Computed values

formula & symmetry & functional & result \\
\hline
Rb$_{2}$AgAuS$_{2}$ & P$\bar{6}$m2, #187 & r2SCAN+D3(BJ) & unit-cell volume (Z = 1) 157.3 Å³ \\
Mo2CoB2 & Immm & r2SCAN+rVV10 & conventional cell volume 100.8 Å³; number of atoms in the cell 10; volume per atom 10.08 Å³ \\
BaScAgSe$_{3}$ & Cmcm, #63 & r²SCAN & volume of the unit cell (24 atoms) 614.2 Å³; volume per atom 25.59 Å³ \\
Be$_{4}$TeSe$_{3}$ & Pmn2$_{1}$, #31 & HSEsol & cell volume 287.7 Å³; number of atoms in the cell 16 \\
moganite (silica) & - & r²SCAN & unit cell volume 455.4 Å³; number of atoms in the cell 36 \\
BaAl$_{2}$ & Imma, #74 & r²SCAN & volume of the conventional unit cell 326.3 Å³; number of atoms in the cell 12; volume per atom 27.19 Å³ \\
LuGa3 & Pm-3m & LAK & cell volume V (Z = 1) 75.11 Å³ \\
4H-germanium & P6$_{3}$/mmc, #194 & GFN1-xTB (tight binding) & cell volume 195.0 Å³; number of atoms in the cell 8; volume per atom 24.37 Å³ \\
CaLu$_{2}$ZrS$_{6}$ & C2/m, #12 & r²SCAN & volume of the conventional unit cell 496.4 Å³; number of formula units Z 2 \\
TiMoN2 & P3m1 & PBEsol & unit cell volume 46.65 Å³; number of formula units Z 1; volume per atom 11.66 Å³ \\
PbLaAlS4 & P21 & r²SCAN & unit cell volume (14 atoms) 369.7 Å³ \\
C$_{6}$H$_{4}$N$_{2}$S$_{4}$ & P2$_{1}$/c, #14 & r2SCAN+rVV10 & cell volume V (32 atoms) 427.5 Å³ \\
Ti3SnO8 & Immm & MACE-MPA-0 (machine-learned potential) & cell volume 267.8 Å³; number of formula units Z 2; volume per atom 11.16 Å³ \\
GaAl3N2As2 & P3m1 & MS1 & unit-cell volume (8 atoms) 132.4 Å³; volume per atom 16.55 Å³ \\
delafossite CuAlO2 & R-3m & optB88-vdW & unit cell volume (hexagonal axes) 122.7 Å³; number of atoms in the cell 12 \\
Ge3As4 & I-43d & SevenNet-l3i5+D3(BJ) (machine-learned potential) & unit cell volume 611.5 Å³; number of formula units Z 4 \\
Zr$_{2}$ZnIn & Cmmm, #65 & revTPSS & unit cell volume (Z = 2) 156.9 Å³ \\
CoAuCuIn$_{3}$ & P$\bar{3}$m1, #164 & r²SCAN & conventional cell volume 232.4 Å³; number of atoms in the cell 12 \\
Pd6Al5 & Immm & r²SCAN & unit cell volume 326.0 Å³; number of atoms in the cell 22 \\
NpOs2 & Fd-3m & HSE06 & conventional cell volume 430.1 Å³; number of atoms in the cell 24 \\
CuP$_{2}$O$_{6}$ (copper metaphosphate) & C2/c, #15 & r²SCAN & unit-cell volume (Z = 8) 860.4 Å³ \\
Ge$_{3}$Hf$_{3}$N$_{8}$ & P$\bar{6}$, #174 & PET-OMat-S (machine-learned potential) & volume of the conventional unit cell 208.9 Å³; number of formula units Z 1 \\
TaNbC & P$\bar{1}$, #2 & r²SCAN & unit cell volume 83.77 Å³; number of atoms in the cell 6 \\
ZrSnTe$_{3}$ & Fddd, #70 & HSE06 & unit cell volume (Z = 16) 2733 Å³ \\